Computed values

* AlS [Pnnm]: DFT (r2SCAN) energy above the convex hull 63 meV per atom, atomisation energy per atom 4.25 eV/atom, theoretical density 2.11 g/cm³
* monoclinic MnHC2O3 [No. 14]: DFT (r2SCAN) single-crystal elastic constant C44 26.9 GPa, single-crystal elastic constant C55 8.6 GPa, single-crystal elastic constant C66 16.9 GPa, single-crystal elastic constant C15 4.3 GPa, single-crystal elastic constant C25 -0.6 GPa, single-crystal elastic constant C35 17.0 GPa
* monoclinic Ta2VTe6 [No. 12]: r2SCAN+rVV10 (remark: metallic, and in good metals electrons carry most of the heat) B/G ratio 1.53, P-wave velocity V_P 2.72 km s⁻¹, transverse wave speed c_T 1.61 km s⁻¹, Debye-averaged speed of sound 1.78 km s⁻¹, Debye temperature θ_D 175 K, glass limit of κ_lat 0.36 W/m-K
* Sc5GaN6 [C2/m]: DFT (r2SCAN) a-axis lattice constant 5.479 Å, lattice parameter b 9.483 Å, lattice parameter c 5.476 Å
* tetragonal Mg4S2SeTe [No. 121]: PET-MAD-S 1.6 (machine-learned potential) B_0 49 GPa
* rhombohedral CdAs2S4 [No. 166]: SCAN0 calculated direct band gap 2.534 eV
* monoclinic KNaIn2Br4 [No. 10]: hybrid DFT (HSE06) heat of formation -1.27 eV/atom
* monoclinic VRh [No. 10]: DFT (PBEsol) heat of formation -0.40 eV/atom
* tetragonal Ba2Ag4Ga3Al [No. 115]: DFT (r2SCAN) average volume of barium atoms by Bader partitioning 26.7 Å3, average volume of silver atoms by Bader partitioning 25.4 Å3, average volume of gallium atoms by Bader partitioning 21.1 Å3, average volume of aluminum atoms by Bader partitioning 16.8 Å3
* tetragonal Sr2CaWO6, substitutional La on the Sr site, growth conditions giving the lowest defect formation energy: r2SCAN with HSE06 band edges (remark: further charges may be stable; The perfect crystal gains by a distortion that a defect or a carrier set off in another calculation, so it is probably unstable at 0 K, and these numbers are for the undistorted form) ΔH_f (E_F = E_VBM + E_g/2) -1.52 eV
* HgMn3Cl8 [R-3m]: r2SCAN+U+rVV10 hole effective mass m_h* in the (001) plane 2.4 m₀
* tetragonal TiCrRh6 [No. 123]: DFT (r2SCAN) Ti-3d N(E_F) per eV per Ti atom 0.73, Cr-3d N(E_F) per eV per Cr atom 1.10, Rh-4d N(E_F) per eV per Rh atom 0.71